GGA-PBEsol run on HfRhPt in Imm2, No. 44 finished: N(E) within ~0.2 eV of EF = 0.917 states/eV per atom, average electron speed at the Fermi level = 2.963 10⁵ m/s, Hill-averaged shear modulus GH = 64.30 GPa, Hill-averaged Young's modulus = 175.1 GPa, free-carrier plasma energy averaged over all directions = 4.415 eV, direction-averaged ρλ = 11.50 10⁻¹⁶ Ω m²
DD-RSH-CAM run on ordered ZnTe0.25Se0.75 in P-43m, No. 215, Te vacancy (VTe) (remark: further charges may be stable) finished: (2+/0) charge transition level above the VBM = 1.26 eV, (2+/0) charge transition level below the CBM = 1.35 eV, (0/-) charge transition level above the VBM = 2.39 eV, (0/-) charge transition level below the CBM = 0.21 eV, (-/2-) charge transition level above the VBM = 2.46 eV, (-/2-) charge transition level below the CBM = 0.15 eV